cadmium telluride by LDA => conventional cell volume (Z = 4) 260.4 Å³
Nb3N2O3 (space group Cmc21) by PBEsol => conventional cell volume 412.0 Å³, number of formula units Z 4
platinum by GFN1-xTB (tight binding) => conventional cell volume 69.20 Å³, number of atoms in the cell 4
Cd4 Ge1 O8 Sn1 (space group C2/m) by MACE-MPA-0 (machine-learned potential) => conventional cell volume 389.2 Å³, number of formula units Z 2
Mo4Co2C (space group Fd-3m) by r²SCAN => conventional cell volume (Z = 16) 1421 Å³
Co1 Mn1 (space group P-6m2) by PBEsol => conventional cell volume 20.01 Å³, number of formula units Z 1, volume per atom 10.01 Å³
Ba2NiTe2F2 (space group P-4m2) by r²SCAN => conventional cell volume (7 atoms) 174.8 Å³
Nb3CS2 (space group R-3m) by r²SCAN => conventional cell volume (hexagonal axes) 259.0 Å³, number of atoms in the cell 18
Na2 Pd3 Se4 (space group Fmmm) by r²SCAN => conventional cell volume 916.2 Å³, number of atoms in the cell 36, volume per atom 25.45 Å³
Ag1 Al1 O6 Sn2 (space group P4/mmm) by MACE-MPA-0 (machine-learned potential) => conventional cell volume (Z = 1) 128.0 Å³
Heusler Co2TiSn (space group Fm-3m) by LAK => conventional cell volume (16 atoms) 235.5 Å³
Al3 As1 N1 P1 (space group P3m1) by revPBE => conventional cell volume 110.4 Å³, number of atoms in the cell 6
Co1 Ni1 Zn2 (space group P4/mmm) by PET-OMat-S (machine-learned potential) => conventional cell volume 48.15 Å³, number of atoms in the cell 4
O3 Sn1 Ta1 (space group C2) by r²SCAN => conventional cell volume 334.0 Å³, number of atoms in the cell 20
Br6 Pb4 S1 (space group Cm) by r2SCAN+rVV10 => conventional cell volume (22 atoms) 671.2 Å³
C1 Si5 Sn2 (space group Pm) by GFN1-xTB (tight binding) => conventional cell volume 162.4 Å³, number of atoms in the cell 8, volume per atom 20.30 Å³
Br3 Cd3 Sb1 (space group Pm) by HSE06 => conventional cell volume (7 atoms) 271.9 Å³
Hf5 O3 Zr1 (space group P31m) by HSE06 => conventional cell volume 138.9 Å³, number of formula units Z 1, volume per atom 15.43 Å³
Ba1 Pd1 Te1 (space group P63/mmc) by PBE => conventional cell volume 178.7 Å³, number of atoms in the cell 6
Ba2 Sb1 (space group I4/mmm) by r2SCAN+rVV10 => conventional cell volume 511.1 Å³, number of formula units Z 4
Au2 Ge4 La3 Zn2 (space group Immm) by r²SCAN => conventional cell volume 485.1 Å³, number of formula units Z 2
AgCuAl (space group P3m1) by PET-OMat-S (machine-learned potential) => conventional cell volume (3 atoms) 45.37 Å³
Br3 I1 Pd2 Te2 (space group Pm) by rVV10 => conventional cell volume 227.0 Å³, number of atoms in the cell 8, volume per atom 28.37 Å³
L12 Fe3Pt (space group Pm-3m) by PBEsol => conventional cell volume 47.84 Å³, number of atoms in the cell 4, volume per atom 11.96 Å³
Ag2 Cd1 F8 Ga1 (space group P2/m) by r²SCAN => conventional cell volume (12 atoms) 172.2 Å³
Ag2 Se1 Te1 (space group R-3m) by PBE => conventional cell volume (hexagonal axes, 12 atoms) 275.2 Å³
Ba1 Bi1 O6 Tl1 W1 (space group R3) by r²SCAN => conventional cell volume (hexagonal axes) 469.5 Å³, number of atoms in the cell 30
Ba8AgP5 (space group P2221) by r2SCAN+rVV10 => conventional cell volume (Z = 2) 936.3 Å³
Al3 Nb2 Ru1 (space group R-3m) by LDA => conventional cell volume (hexagonal axes) 269.5 Å³, number of atoms in the cell 18
As2 O7 Tl4 (space group P-3m1) by r²SCAN => conventional cell volume (13 atoms) 234.8 Å³
tetradymite-type Bi2Se2Te by PET-MAD-S 1.6+D3(BJ) (machine-learned potential) => conventional cell volume (hexagonal axes, Z = 3) 460.5 Å³
CrB-type yttrium monosilicide by r²SCAN => conventional cell volume (8 atoms) 173.8 Å³